DFT results

When the (101) surface plane of Ru<sub>5</sub>Nb<sub>2</sub>Ti<sub>3</sub> [P4/mmm] (12.0 Å film) is calculated with HISS, the computed band gap is 0.00 eV.
When Zn<sub>6</sub>Ta<sub>7</sub> [R-3m] is calculated with PET-OMAD-S (machine-learned potential), the bulk modulus K is 175 GPa.